When La3Ru8B6 [Fmmm] is calculated with r2SCAN, the second-order elastic constant C44 is 70.2 GPa, the second-order elastic constant C55 is 73.3 GPa and the second-order elastic constant C66 is 67.1 GPa.
When double perovskite Ba2NiMoO6 [Fm-3m] is calculated with r2SCAN+U, the second-order elastic constant C11 is 221 GPa, the second-order elastic constant C12 is 105 GPa and the second-order elastic constant C44 is 92.0 GPa.
We ran r2SCAN on orthorhombic La6RuZn5 [Immm, No. 71] and found that its second-order elastic constant C11 is 89.1 GPa, its second-order elastic constant C12 is 40.7 GPa, its second-order elastic constant C13 is 32.5 GPa, its second-order elastic constant C22 is 77.6 GPa, its second-order elastic constant C23 is 43.0 GPa and its second-order elastic constant C33 is 93.0 GPa.
When orthorhombic GaPdTb [Pnma, No. 62] is calculated with r2SCAN, the second-order elastic constant C11 is 130 GPa, the second-order elastic constant C12 is 66.3 GPa, the second-order elastic constant C13 is 81.4 GPa, the second-order elastic constant C22 is 172 GPa, the second-order elastic constant C23 is 96.9 GPa and the second-order elastic constant C33 is 153 GPa.
When monoclinic Ag5LaS4 [C2/m, No. 12] is calculated with r2SCAN, the second-order elastic constant C11 is 108 GPa, the second-order elastic constant C12 is 51.5 GPa, the second-order elastic constant C13 is 54.8 GPa, the second-order elastic constant C22 is 105 GPa, the second-order elastic constant C23 is 37.0 GPa and the second-order elastic constant C33 is 62.0 GPa.
We ran r2SCAN+U on Mg2NiO3 [P-3m1] and found that its second-order elastic constant C11 is 354 GPa, its second-order elastic constant C12 is 98.6 GPa, its second-order elastic constant C13 is 93.6 GPa, its second-order elastic constant C33 is 352 GPa, its second-order elastic constant C44 is 122 GPa and its second-order elastic constant C14 is -8.4 GPa.
When monoclinic GaNb2Pt [P2_1/m, No. 11] is calculated with r2SCAN, the second-order elastic constant C46 is 12.7 GPa.
When tetragonal Mo5Nb2Ti [I4/mmm, No. 139] is calculated with r2SCAN, the second-order elastic constant C11 is 387 GPa, the second-order elastic constant C12 is 149 GPa, the second-order elastic constant C13 is 149 GPa, the second-order elastic constant C33 is 385 GPa, the second-order elastic constant C44 is 53.1 GPa and the second-order elastic constant C66 is 55.2 GPa.
When orthorhombic Ca3Ga2Pd2 [Pbcm, No. 57] is calculated with r2SCAN, the second-order elastic constant C11 is 88.9 GPa, the second-order elastic constant C12 is 37.6 GPa, the second-order elastic constant C13 is 44.4 GPa, the second-order elastic constant C22 is 85.9 GPa, the second-order elastic constant C23 is 48.8 GPa and the second-order elastic constant C33 is 96.5 GPa.
We ran r2SCAN on Ir2NiGa [P4/mmm] and found that its second-order elastic constant C11 is 446 GPa, its second-order elastic constant C12 is 119 GPa, its second-order elastic constant C13 is 223 GPa, its second-order elastic constant C33 is 342 GPa, its second-order elastic constant C44 is 166 GPa and its second-order elastic constant C66 is 45.6 GPa.
We ran r2SCAN+rVV10 on monoclinic GeInSn2Te4 [P2/m, No. 10] and found that its second-order elastic constant C46 is 18.0 GPa.
We ran r2SCAN on tetragonal AsLaPRu2 [I4mm, No. 107] and found that its second-order elastic constant C11 is 269 GPa, its second-order elastic constant C12 is 107 GPa, its second-order elastic constant C13 is 79.9 GPa, its second-order elastic constant C33 is 113 GPa, its second-order elastic constant C44 is 49.1 GPa and its second-order elastic constant C66 is 123 GPa.